r²SCAN gives a ZrIr$_{3}$/Si (100) Schottky contact a specific interface energy γ$_{i}$ of -0.01 J m-2.

r²SCAN predicts that a Sc$_{5}$Sn$_{3}$/Si (100) Schottky contact has a specific interface energy γ$_{i}$ of 0.37 J m-2.